Simulation summary

According to r²SCAN, LiHoGe [No. 189] has a volume of the unit cell of 179.7 Å³ and a number of formula units Z of 3.
At the r2SCAN+rVV10 level, strontium selenite [No. 62] shows a volume of the unit cell (20 atoms) of 299.8 Å³.
At the PET-OMAD-S (machine-learned potential) level, Ga<sub>4</sub>N<sub>3</sub>As [No. 8] shows a volume of the unit cell of 221.3 Å³, a number of formula units Z of 2 and a volume per atom of 13.83 Å³.
According to GGA-PBE, ordered In<sub>0.5</sub>Ga<sub>0.5</sub>P<sub>0.5</sub>Sb<sub>0.5</sub> [No. 156] has a volume of the unit cell (4 atoms) of 113.0 Å³.
At the Stillinger-Weber (force field) level, ordered Cd<sub>0.875</sub>Zn<sub>0.125</sub>Se [No. 156] shows a volume of the unit cell of 431.8 Å³ and a number of atoms in the cell of 16.
According to GGA-PBE, La<sub>3</sub>MnBr<sub>3</sub> [No. 221] (remark: not the ground state) has a volume of the unit cell of 225.8 Å³ and a number of atoms in the cell of 7.
According to GGA-PBEsol, Hf2SiSe [P63/mmc] has a volume of the unit cell of 153.7 Å³, a number of atoms in the cell of 8 and a volume per atom of 19.21 Å³.
At the optB86b-vdW level, Sc5Si3 [P63/mcm] shows a volume of the unit cell (Z = 2) of 309.3 Å³ and a volume per atom of 19.33 Å³.
At the r²SCAN level, LuHf<sub>2</sub>Ir<sub>3</sub>Sn<sub>3</sub> [No. 44] shows a volume of the unit cell of 390.1 Å³ and a number of formula units Z of 2.
At the GGA-PBE level, Cd2MgS2Se [P3m1] shows a volume of the unit cell of 157.9 Å³ and a number of atoms in the cell of 6.
At the r²SCAN level, CuSc<sub>3</sub>GeS<sub>7</sub> [No. 148] shows a volume of the unit cell (hexagonal axes) of 1521 Å³ and a number of atoms in the cell of 72.
According to rev-vdW-DF2, Sr<sub>2</sub>P [No. 166] has a volume of the unit cell (hexagonal axes, Z = 3) of 374.1 Å³.
At the r2SCAN+U level, CuSe<sub>3</sub>O<sub>9</sub> [No. 9] shows a volume of the unit cell of 807.0 Å³ and a number of atoms in the cell of 52.
At the r²SCAN level, Hf<sub>2</sub>Ti<sub>5</sub>N<sub>9</sub> [No. 12] shows a volume of the unit cell (32 atoms) of 326.7 Å³.
According to GGA-PBEsol, O3-lithium cobalt oxide has a volume of the unit cell (hexagonal axes, Z = 3) of 94.70 Å³ and a volume per atom of 7.892 Å³.
According to r2SCAN+D3(BJ), InGa2TeSSe [#8] has a volume of the unit cell (24 atoms) of 661.7 Å³.